Within DFT (r2SCAN), Ag2GeMgS4 (#31) (at 300 kelvin) is found to have a phonon thermal conductivity of 1.0 W m-1 K-1, an isotopically pure lattice thermal conductivity of 1.0 W m-1 K-1, a lattice thermal conductivity including grain-boundary scattering (100 nm grains) of 0.75 W m-1 K-1, a lattice thermal diffusivity of 0.61 mm²/s, a CV per unit volume of 1.68 MJ/(m³ K) and a Cv-weighted anharmonic phonon linewidth as % of frequency of 4.3.
Br6K2Ta (#14) was studied in r2SCAN+rVV10, where its effective mass of electrons along the ab-plane normal equals 3.0 m_0, its electron effective mass along b equals 3.5 m_0 and its electron effective mass along a equals 4.4 m_0.
Within r2SCAN+rVV10, Cs4(O2)F3 (C2/c) is found to have a net magnetic moment μ of 0.1 μB/atom.
Au3Zn5Zr2 (#36) was studied in DFT (r2SCAN), where its distance between nearest zinc atoms equals 2.48 angstrom, its minimum Au–Zn interatomic distance equals 2.52 angstrom and its minimum Zr–Zn interatomic distance equals 2.93 angstrom.